First-principles data

- hexagonal La2O3 (P-3m1), holes: r2SCAN+SOC 600 K Seebeck coefficient when doped to 1e+18 carriers per cubic centimeter 835 μV K⁻¹, 600 K Seebeck coefficient when doped to 1e+19 carriers per cubic centimeter 637 μV K⁻¹, 600 K Seebeck coefficient when doped to 1e+20 carriers per cubic centimeter 439 μV K⁻¹, 600 K Seebeck coefficient when doped to 1e+21 carriers per cubic centimeter 243 μV K⁻¹
- orthorhombic MgAg3Zn4 (No. 71): r2SCAN meta-GGA electron occupation of the 4d subshell per silver atom 9.9, E_F-referenced center of mass of the occupied Ag 4d partial DOS -5.52 eV, electron occupation of the 3d subshell per zinc atom 10, E_F-referenced center of mass of the occupied Zn 3d partial DOS -7.87 eV
- orthorhombic SrCo2Si2 (No. 70): r2SCAN meta-GGA Sr 4d partial density of states at the Fermi level per eV per Sr atom 0.25, Co 3d partial density of states at the Fermi level per eV per Co atom 0.58, Si 3p partial density of states at the Fermi level per eV per Si atom 0.25
- orthorhombic Ni3Rh3Pt2 (No. 47): r2SCAN meta-GGA Ni 3d partial density of states at the Fermi level per eV per Ni atom 1.02, Rh 4d partial density of states at the Fermi level per eV per Rh atom 1.11, Pt 5d partial density of states at the Fermi level per eV per Pt atom 0.69
- Sc2Co21B6 (Fm-3m): r2SCAN+SOC orbital moment per Sc atom (M ∥ a) -0.007 μ_B
- hexagonal Ta4AlC3 (No. 194): r2SCAN meta-GGA B_0 249 GPa [measured: bulk modulus = 261 GPa (high-pressure X-ray diffraction)]
- Na3PtGa3O8 (R-3m): r2SCAN meta-GGA mean Bader effective charge Q_B of Na 0.87 e, mean Bader effective charge Q_B of Pt 1.49 e, mean Bader effective charge Q_B of Ga 1.95 e, mean Bader effective charge Q_B of O -1.25 e
- orthorhombic YRuAl (No. 57): r2SCAN meta-GGA cell volume per atom 19 Å³/atom
- hexagonal Ti2GeN (No. 194): SevenNet-l3i5 (machine-learned potential) frequency of the lowest Γ-point optical mode (negative values denote imaginary frequencies) 75.63 cm⁻¹
- orthorhombic CuScSnS3 (No. 62), 119Sn Mössbauer spectrum: r2SCAN meta-GGA isomer shift at Sn nuclei (CaSnO3 or SnO2 standard) 3.50 mm/s, QS(Sn) 1.18 mm/s, main component V_zz of the EFG tensor at Sn -12.8 ×10²¹ V/m², quadrupole asymmetry parameter for tin 0.86
- tetragonal CeMnAsO (No. 129), calculated at 600 K: r2SCAN meta-GGA median speed of the phonons responsible for heat conduction along the hardest heat-flow direction 1.7 km/s, median relaxation time of heat-carrying phonons along the lowest-κ direction 25 ps
- quartz-type BAsO4 (P3121): r2SCAN meta-GGA phonon free energy F_ph(50 K) 102 meV/atom, phonon free energy F_ph(100 K) 101 meV/atom, phonon free energy F_ph(200 K) 96 meV/atom, phonon free energy F_ph(298 K) 85 meV/atom, phonon free energy F_ph(600 K) 22 meV/atom, phonon free energy F_ph(1000 K) -110 meV/atom
- MgIn2 (P-62m): DFT-LDA cell volume per atom 23 Å³/atom
- K2TiF6 (P63mc): r2SCAN meta-GGA powder SHG coefficient 0.08 pm/V, maximum SHG coefficient d for parallel pump and harmonic polarizations 0.09 pm/V, Miller's ratio 0.046 pm/V
- β-GaO(OH) (Pmn21): HSE06 hybrid DFT calculated band-gap energy 5.2 eV [measured: GaO(OH) (α, Pnma): optical gap = 5.27 eV (direct allowed transition, sol-gel dip-coated film on quartz, UV-VIS absorption)]
- tetragonal Rb2ScSi4O10F (No. 87), calculated at 600 K: r2SCAN meta-GGA phonon frequency below which 50% of the heat is carried for a grain size of 100 nm 141 cm⁻¹, phonon frequency below which 90% of the heat is carried for a grain size of 100 nm 473 cm⁻¹